## orthorhombic Sr2Ag2Al (Immm)
r2SCAN results
unit cell volume: 271.6 Å³
number of formula units Z: 2

## hexagonal TaNbC2 (P-6m2)
PET-MAD-S 1.6 (machine-learned potential) results
conventional cell volume: 46.62 Å³
number of formula units Z: 1

## tetragonal CsAlGe2O6 (I41/a)
r2SCAN+rVV10 results
cell volume: 2688 Å³
number of formula units Z: 16

## orthorhombic LaSnBi (Cmcm)
r2SCAN results
volume of the conventional unit cell: 379.6 Å³
number of formula units Z: 4